DFT results

LaInBiSb (P21/m) was studied in phonons alone in PBEsol, at 300 K, with spin-orbit coupling, where its ρph(300 K) with SOC equals 32.77 uOhm cm and its conduction-electron mean free path at 300 K with spin-orbit effects included equals 10.5 nm.
tetragonal La3Bi2Te3 (P4/nmm, no. 129) was studied in phonons alone in PBEsol, at 300 K, with spin-orbit coupling, where its ρph(300 K) with SOC equals 24.12 uOhm cm and its conduction-electron mean free path at 300 K with spin-orbit effects included equals 13.1 nm.